K2SrPbO4 (P2/m) | r²SCAN | energy above hull 12 meV/atom | cohesive energy 3.99 eV/atom | density 5.38 g/cm³ | formation energy with spin-orbit coupling -1.753 eV/atom
KC6O3NH2Cl2 (P-1) | r²SCAN+rVV10 | energy above hull 484 meV/atom | cohesive energy 4.92 eV/atom | density 2.00 g/cm³
PdCu2Ag (Fm-3m) | r²SCAN | mean Bader charge (Pd) -0.34 e | mean Bader charge (Cu) 0.19 e | mean Bader charge (Ag) -0.05 e
Pd3Au4Zn (C2/m) | r²SCAN | mean Bader charge (Pd) -0.03 e | mean Bader charge (Au) -0.13 e | mean Bader charge (Zn) 0.61 e